Simulation summary

Zr2NiPtSn2 in Pm / r²SCAN / mean net atomic charge of Zr from Bader analysis: 1.66 e / mean net atomic charge of Ni from Bader analysis: -1.13 e / mean net atomic charge of Pt from Bader analysis: -1.90 e / mean net atomic charge of Sn from Bader analysis: -0.14 e
Al9 Pt2 Y3 in Immm / r²SCAN / mean net atomic charge of Y from Bader analysis: 1.57 e / mean net atomic charge of Pt from Bader analysis: -4.22 e / mean net atomic charge of Al from Bader analysis: 0.41 e
Ni5RhPt4 in P4/mmm / r²SCAN / mean net atomic charge of Ni from Bader analysis: 0.38 e / mean net atomic charge of Rh from Bader analysis: -0.20 e / mean net atomic charge of Pt from Bader analysis: -0.43 e
Ag2 Ca7 Pd2 in Imm2 / r²SCAN / mean net atomic charge of Ca from Bader analysis: 1.26 e / mean net atomic charge of Pd from Bader analysis: -2.49 e / mean net atomic charge of Ag from Bader analysis: -1.91 e
Y5BiTe4 in I4/mmm / r2SCAN+rVV10 / mean net atomic charge of Y from Bader analysis: 1.65 e / mean net atomic charge of Bi from Bader analysis: -1.79 e / mean net atomic charge of Te from Bader analysis: -1.61 e
chalcopyrite CuGaTe2 / r2SCAN+rVV10 / mean net atomic charge of Cu from Bader analysis: 0.20 e / mean net atomic charge of Ga from Bader analysis: 0.68 e / mean net atomic charge of Te from Bader analysis: -0.44 e
F10 Mg1 Te2 in Ibam / r2SCAN+rVV10 / mean net atomic charge of Mg from Bader analysis: 1.81 e / mean net atomic charge of Te from Bader analysis: 2.80 e / mean net atomic charge of F from Bader analysis: -0.74 e
RbSmO2 in R-3m / r²SCAN / mean net atomic charge of Rb from Bader analysis: 0.80 e / mean net atomic charge of Sm from Bader analysis: 2.11 e / mean net atomic charge of O from Bader analysis: -1.46 e
Cr2 Li5 O12 V5 in P1 / r2SCAN+U / mean net atomic charge of Li from Bader analysis: 0.90 e / mean net atomic charge of Cr from Bader analysis: 1.81 e / mean net atomic charge of V from Bader analysis: 1.75 e / mean net atomic charge of O from Bader analysis: -1.41 e
Y4ZnAl3 in Imm2 / r²SCAN / mean net atomic charge of Y from Bader analysis: 1.50 e / mean net atomic charge of Zn from Bader analysis: -1.69 e / mean net atomic charge of Al from Bader analysis: -1.43 e
Ca1 In2 Ni2 in C2/m / r²SCAN / mean net atomic charge of Ca from Bader analysis: 1.39 e / mean net atomic charge of Ni from Bader analysis: -0.66 e / mean net atomic charge of In from Bader analysis: -0.03 e
Cl6 Cs2 Sn1 Sr1 in Fm-3m / r2SCAN+rVV10 / mean net atomic charge of Cs from Bader analysis: 0.90 e / mean net atomic charge of Sr from Bader analysis: 1.60 e / mean net atomic charge of Sn from Bader analysis: 1.37 e / mean net atomic charge of Cl from Bader analysis: -0.79 e
B2 Nb1 Ni2 in Cmc2_1 / r²SCAN / mean net atomic charge of Nb from Bader analysis: 1.56 e / mean net atomic charge of Ni from Bader analysis: -0.19 e / mean net atomic charge of B from Bader analysis: -0.59 e
Al1 Ru2 Ta1 in P4/mmm / r²SCAN / mean net atomic charge of Ru from Bader analysis: -1.66 e / mean net atomic charge of Ta from Bader analysis: 1.37 e / mean net atomic charge of Al from Bader analysis: 1.95 e
Co5 Nb1 Ti6 in Immm / r²SCAN / mean net atomic charge of Ti from Bader analysis: 1.22 e / mean net atomic charge of Nb from Bader analysis: -0.65 e / mean net atomic charge of Co from Bader analysis: -1.33 e
Ag3 Cs1 Se4 Zr1 in P-43m / r2SCAN+rVV10 / mean net atomic charge of Cs from Bader analysis: 0.81 e / mean net atomic charge of Ag from Bader analysis: 0.29 e / mean net atomic charge of Zr from Bader analysis: 1.88 e / mean net atomic charge of Se from Bader analysis: -0.89 e
Ba2 Pd1 Zn5 in Cmcm / r²SCAN / mean net atomic charge of Ba from Bader analysis: 1.19 e / mean net atomic charge of Pd from Bader analysis: -1.02 e / mean net atomic charge of Zn from Bader analysis: -0.27 e
Ca1 N2 Nb1 in R-3m / r²SCAN / mean net atomic charge of Ca from Bader analysis: 1.38 e / mean net atomic charge of Nb from Bader analysis: 2.15 e / mean net atomic charge of N from Bader analysis: -1.77 e
Au1 Cu6 Ge2 in Immm / r²SCAN / mean net atomic charge of Cu from Bader analysis: 0.10 e / mean net atomic charge of Au from Bader analysis: -0.45 e / mean net atomic charge of Ge from Bader analysis: -0.06 e
Nb3 S5 in P1 / r²SCAN / mean net atomic charge of Nb from Bader analysis: 1.61 e / mean net atomic charge of S from Bader analysis: -0.96 e
Ca4MgNb3N8 in R-3m / r²SCAN / mean net atomic charge of Ca from Bader analysis: 1.40 e / mean net atomic charge of Mg from Bader analysis: 1.72 e / mean net atomic charge of Nb from Bader analysis: 2.33 e / mean net atomic charge of N from Bader analysis: -1.79 e
F8 Pb1 Sr2 in Cm / r²SCAN / mean net atomic charge of Sr from Bader analysis: 1.75 e / mean net atomic charge of Pb from Bader analysis: 2.53 e / mean net atomic charge of F from Bader analysis: -0.75 e
I6 K2 Tc1 in P2_1/c / r2SCAN+rVV10 / mean net atomic charge of K from Bader analysis: 0.84 e / mean net atomic charge of Tc from Bader analysis: 1.04 e / mean net atomic charge of I from Bader analysis: -0.45 e
Mo1 O3 Y1 in Pnma / r2SCAN+U / mean net atomic charge of Y from Bader analysis: 2.22 e / mean net atomic charge of Mo from Bader analysis: 1.92 e / mean net atomic charge of O from Bader analysis: -1.38 e
C16H15NO2 in P1 / r2SCAN+rVV10 / mean net atomic charge of C from Bader analysis: 0.15 e / mean net atomic charge of H from Bader analysis: 0.08 e / mean net atomic charge of O from Bader analysis: -1.21 e / mean net atomic charge of N from Bader analysis: -1.32 e
C2 Mo1 Ti1 in R3m / r²SCAN / mean net atomic charge of Ti from Bader analysis: 1.78 e / mean net atomic charge of Mo from Bader analysis: 1.37 e / mean net atomic charge of C from Bader analysis: -1.58 e
Dy1 H3 Ni1 O7 S1 in Pnma / r2SCAN+U / mean net atomic charge of Dy from Bader analysis: 2.31 e / mean net atomic charge of Ni from Bader analysis: 1.38 e / mean net atomic charge of H from Bader analysis: 0.61 e / mean net atomic charge of S from Bader analysis: 4.09 e / mean net atomic charge of O from Bader analysis: -1.37 e
Al8O5(BO4)(BO3)3 in C2/m / r²SCAN / mean net atomic charge of Al from Bader analysis: 2.59 e / mean net atomic charge of B from Bader analysis: 2.43 e / mean net atomic charge of O from Bader analysis: -1.69 e
Y5FeAg2 in Pbam / r²SCAN / mean net atomic charge of Y from Bader analysis: 1.30 e / mean net atomic charge of Fe from Bader analysis: -2.48 e / mean net atomic charge of Ag from Bader analysis: -2.01 e
La4Bi2AsSe in P2/m / r2SCAN+rVV10 / mean net atomic charge of La from Bader analysis: 1.58 e / mean net atomic charge of Bi from Bader analysis: -1.56 e / mean net atomic charge of As from Bader analysis: -1.77 e / mean net atomic charge of Se from Bader analysis: -1.44 e
Ba1 Mg4 Zn1 in Pmma / r²SCAN / mean net atomic charge of Ba from Bader analysis: 1.04 e / mean net atomic charge of Mg from Bader analysis: 0.62 e / mean net atomic charge of Zn from Bader analysis: -3.53 e
C20H31N8O11V3Zn2 in P1 / r2SCAN+rVV10 / mean net atomic charge of Zn from Bader analysis: 1.33 e / mean net atomic charge of V from Bader analysis: 2.25 e / mean net atomic charge of C from Bader analysis: 0.44 e / mean net atomic charge of O from Bader analysis: -1.07 e / mean net atomic charge of N from Bader analysis: -1.34 e / mean net atomic charge of H from Bader analysis: 0.14 e